Calculated properties

| crystal | symmetry | method | remark | result |
|---|---|---|---|---|
| CsRh$_5$S$_8$ | C2/m | r2SCAN meta-GGA | - | conventional cell volume 535.9 Å³; number of formula units Z 2 |
| CuFO$_2$Sr$_2$ | R-3m | r2SCAN+rVV10 | - | conventional cell volume (hexagonal axes) 323.2 Å³; number of formula units Z 3; volume per atom 17.96 Å³ |
| AuMn$_3$N | Pm-3m | r2SCAN meta-GGA | - | conventional cell volume (5 atoms) 64.80 Å³ |
| O$_4$TaTi | I-4m2 | DFT (PBE) | - | conventional cell volume 152.6 Å³; number of formula units Z 2 |
| Na$_2$O$_3$Sn | C2/c | r2SCAN meta-GGA | - | conventional cell volume 350.2 Å³; number of atoms in the cell 24 |
| Co$_5$Nb | Cmmm | MACE-MPA-0 (machine-learned potential) | - | conventional cell volume (12 atoms) 142.7 Å³; volume per atom 11.89 Å³ |
| Ti | Fm-3m | DFT (PBEsol) | - | conventional cell volume 66.49 Å³; number of atoms in the cell 4 |
| Nb$_3$S$_8$W | R-3m | r2SCAN+D3(BJ) | - | conventional cell volume (hexagonal axes, 36 atoms) 691.4 Å³; volume per atom 19.21 Å³ |
| Be2SiO4 | R-3 | r2SCANh | - | conventional cell volume (hexagonal axes) 1101 Å³; number of atoms in the cell 126; volume per atom 8.740 Å³ |
| AgCNO | Cmcm | MACE-MPA-0+D3(BJ) (machine-learned potential) | doubtful: it relaxed to a cell whose proportions differ from the given one's by over 8% | conventional cell volume 248.5 Å³; number of atoms in the cell 16 |
| Mo$_3$Te$_8$W | Pm | PBE+D3(BJ) | - | conventional cell volume 292.5 Å³; number of formula units Z 1 |
| Cd2HgZnS4 | R3m | DFT (PBEsol) | - | conventional cell volume (hexagonal axes) 562.3 Å³; number of formula units Z 3 |